crystal  space group  system  method  remark  result  measured
Zr2TiRu3  P4/mmm  -  r2SCAN meta-GGA  -  imaginary part of the interband dielectric function at 0.5 eV 24; imaginary part of the interband dielectric function at 0.75 eV 34; imaginary part of the interband dielectric function at 1 eV 26; imaginary part of the interband dielectric function at 1.25 eV 24; imaginary part of the interband dielectric function at 1.5 eV 24; imaginary part of the interband dielectric function at 2 eV 29  -
orthorhombic ScPdGa$_4$  #63  -  r2SCAN meta-GGA  -  number of electrons in occupied 3d states per Sc atom 1.8; occupied Sc 3d band center relative to the Fermi level -2.11 eV; number of electrons in occupied 4d states per Pd atom 9.2; occupied Pd 4d band center relative to the Fermi level -4.29 eV; number of electrons in occupied 4s states per Ga atom 1.1; occupied Ga 4s band center relative to the Fermi level -6.70 eV  -
cubic KMgF$_3$(100)/hexagonal BeO(10$\bar{1}$0) junction  -  -  r²SCAN+rVV10 with HSE06 band edges  -  VBO (film relative to the substrate) -2.54 eV; CBO (film relative to the substrate) -2.34 eV  -
LaRh2Cu3  P6/mmm  -  r2SCAN meta-GGA  -  ratio of absorption cross-section to particle volume for a small sphere suspended in water at wavelengths of 400 to 700 nm 15 μm²/μm³; ratio of absorption cross-section to particle volume for a small sphere suspended in water at wavelengths of 700 to 1350 nm 3.1 μm²/μm³  -
orthorhombic CaZrO$_3$  #38  -  TASK  -  strong optical absorption onset E$_{onset}$ at 10 μm⁻¹ 6.053 eV; reflectivity R(λ = 589 nm) 9.585 %; index of refraction n for 589 nm light 1.897; k at 589 nm 0.000; index of refraction n for 193 nm light 2.627; k at 193 nm 0.317  CaZrO3 (orthorhombic perovskite, Pnma): refractive index 2.05 (at 589 nm, least principal value)
amorphous Si oxynitride with 49% N  -  -  r²SCAN+rVV10  a learned potential made the glass; this method failed its lab check; its conductivities tend to be low  AF thermal conductivity at 600 K 1.44 W/(m·K)  -
CaHf2TeO8  Cmmm  -  r2SCAN meta-GGA  -  hole eff. mass (a direction) 2.0 m₀; effective hole mass along the crystallographic c axis 2.4 m₀; m*$_h$,b 2.8 m₀  -
half-Heusler TiNiSn  F-43m  -  HSE06 hybrid DFT  -  theoretical E$_g$ (direct) 1.59 eV; theoretical fundamental gap including spin–orbit effects 0.60 eV; theoretical min. direct gap (incl. SOC) 1.47 eV  -
K2TeCl4Br2  I4/mmm  -  optB88-vdW  -  orientationally averaged effective hole mass (harmonic average) 1.363 m₀  -
Ba4CoI2O12  R-3m  -  r2SCAN meta-GGA  -  spacing between the uppermost valence band and the next one of like spin 0.01 eV  -
CoSn$_{0.5}$Pt$_{0.5}$F$_6$  #148  disordered solid solution  HSE06 hybrid DFT  -  theoretical bandgap 3.49 eV  -
triclinic CrSn$_2$F$_6$  #2  -  r²SCAN+U+rVV10  -  C11 39.1 GPa; C12 16.0 GPa; C13 17.6 GPa; C22 51.9 GPa; C23 11.7 GPa; C33 36.9 GPa  -
tetragonal CdZnSn$_2$As$_4$  #82  hole carriers  r²SCAN+SOC  The undoped crystal's own electrons and holes change the coefficient by 10 μV/K or more up to 10¹⁸ per cm³ at 300 K, up to 10¹⁹ at 600 K and up to 10²⁰ at 900 K, and the second set's often at heavier doping and lower temperature too. Those values, of which some even have their sign reversed, hang on the gap, and on giving electrons and holes the same relaxation time. r2SCAN usually makes a gap too narrow. HSE06 gives these bands a gap of 0.45 eV  maximum S²σ/τ at 300 K 8.7 ×10¹⁰ W/(m K² s); maximum S²σ/τ at 600 K 30 ×10¹⁰ W/(m K² s); maximum S²σ/τ at 900 K 57 ×10¹⁰ W/(m K² s)  -
triclinic MgBiSbF$_{12}$  #1  -  PET-MAD-S 1.6+D3(BJ) (machine-learned potential)  -  polycrystalline shear modulus in the Voigt-Reuss-Hill approximation 19.73 GPa; isotropic Young's modulus in the Voigt–Reuss–Hill (VRH) scheme 46.83 GPa; highest Γ-point phonon frequency of the simulation cell 692.0 1/cm; mixing enthalpy with respect to P$\bar{1}$ MgBi$_2$F$_{12}$ and P$\bar{1}$ MgSb$_2$F$_{12}$ 1.606 meV/atom; Hill-averaged Poisson ratio 0.187  -
MgHgS2  Pmc21  -  r2SCAN meta-GGA  -  static dielectric constant ε$_0$ 11.3  -
orthorhombic Sr$_5$Zn$_6$  #65  -  r2SCAN meta-GGA  -  DOS at the Fermi level 0.84 per eV per atom  -
orthorhombic ScTiO$_3$  #31  -  MACE-MPA-0+D3(BJ) (machine-learned potential)  -  polycrystalline shear modulus in the Voigt-Reuss-Hill approximation 97.23 GPa; isotropic Young's modulus in the Voigt–Reuss–Hill (VRH) scheme 249.1 GPa; Hill-averaged Poisson ratio 0.281; speed of sound (longitudinal, polycrystalline) 8.152 km/s; transverse acoustic velocity v$_T$ in polycrystalline form 4.500 km/s; θ$_D$^el 699.0 K  -
Ca3Al2  C2/c  -  r2SCAN meta-GGA  -  average Bader charge of Ca 1.26 e; average Bader charge of Al -1.89 e  -
tetragonal SrLa$_2$Au  #99  -  DFT (PBEsol)  -  lowest zone-center optical phonon frequency (negative if imaginary) 51.63 1/cm  -
BaTiV2O8  P-3m1  -  HSE06 hybrid DFT  -  theoretical bandgap 3.76 eV  -
tetragonal rutile SnO$_2$  -  fluorine–vacancy defect pair ($\mathrm{F_{O}}$–$\mathrm{Va_{O}}$)  r2SCAN meta-GGA  -  metastable charge-state transition level (+2/+3) referenced to the VBM 1.12 eV; metastable charge-state transition level (+1/+2) referenced to the VBM 0.96 eV  -
orthorhombic C$_7$H$_7$BrSe  #33  -  r²SCAN+rVV10 shifted to the HSE06 gap  -  real part of the refractive index for E ∥ a at 589 nm 1.92; index of refraction for b-polarized light (589 nm) 1.70; refractive index n in the crystallographic c direction at λ = 589 nm 2.15  -
HfTiCrC  P4mm  -  r2SCAN meta-GGA  -  shear modulus of elasticity 106 GPa; elastic modulus 259 GPa  -
pyrite-type AuSb$_2$  -  -  PBEsol+SOC  -  resistivity temperature coefficient α at 300 K 0.34 % per K; ρ(77 K) 5.3 μΩ cm; ρ$_{wire}$ (8 nm, 300 K, best of three axes) 52 μΩ cm; current-weighted MFP at 300 K 7.7 nm; transport relaxation time τ$_{tr}$ (Drude model, 300 K) 9.3 fs; κ$_{el}$ at 300 K from the Wiedemann–Franz relation 30 W/(m·K)  -
cubic RhPS  #198  -  r2SCAN meta-GGA  -  average on-site force constant of Rh 304 N/m; average on-site force constant of P 261 N/m; average on-site force constant of S 228 N/m  -
Tl2MoO4  C2  -  r2SCAN meta-GGA  -  incompressibility 23 GPa  -
tetragonal PuRh$_2$Au  #123  -  r2SCAN meta-GGA  -  unscreened Drude ħω_p 4.73 eV; minimum Drude plasma frequency over polarization directions 4.41 eV; lowest bulk plasmon energy 13.06 eV; solar energy absorption of an opaque layer 47 %; VLT (10 nm film) 19 %; hyperbolic spectral bandwidth Δ(ħω) 0.00 eV  -
monolayer α-In2Se3 (tetrahedral In down) on Mo(110)  -  -  r²SCAN+rVV10  the sheet didn't stay whole  work of adhesion W$_{adh}$ for rigid separation 5.14 J/m^2; height of the monolayer above the substrate surface 1.94 Å; contact work function 4.68 eV; ΔE$_{vac}$ on adding the sheet 0.930 eV  -
Ba5Ti2As6  Pbam  -  r²SCAN+rVV10 shifted to the HSE06 gap  -  real part of the refractive index for E ∥ a at 589 nm 3.53; index of refraction for b-polarized light (589 nm) 3.71; refractive index n in the crystallographic c direction at λ = 589 nm 3.53  -
orthorhombic PdInBi  #63  -  r²SCAN+rVV10  -  imaginary part of the interband dielectric function at 0.5 eV 40; imaginary part of the interband dielectric function at 0.75 eV 33; imaginary part of the interband dielectric function at 1 eV 36; imaginary part of the interband dielectric function at 1.25 eV 29; imaginary part of the interband dielectric function at 1.5 eV 30; imaginary part of the interband dielectric function at 2 eV 23  -
monoclinic BaCa(BO$_3$)F  #8  hole carriers  HSE06+SOC  -  Seebeck coefficient at 900 K and a carrier concentration of 1e+18 cm⁻³ 734 μV K⁻¹; Seebeck coefficient at 900 K and a carrier concentration of 1e+19 cm⁻³ 536 μV K⁻¹; Seebeck coefficient at 900 K and a carrier concentration of 1e+20 cm⁻³ 337 μV K⁻¹; Seebeck coefficient at 900 K and a carrier concentration of 1e+21 cm⁻³ 129 μV K⁻¹  -
In$_2$O$_3$-Ga$_2$O$_3$-SiO$_2$ glass (molar ratio 83:5.7:11.3)  -  -  r²SCAN+rVV10  a learned potential made the glass  mean Z*_Ga 3.00 e; mean Z*_In 3.25 e; mean Z*_O -2.11 e; mean Z*_Si 3.31 e  -